DFT results

We ran mBEEF on ordered Ta0.5Nb0.5MoAs4 [No. 6] (remark: doubtful: it includes the strain energy of another functional's geometry) and found that its ΔE_mix vs. P2/m NbMoAs4 and P2/m TaMoAs4 is 0.044 meV per atom.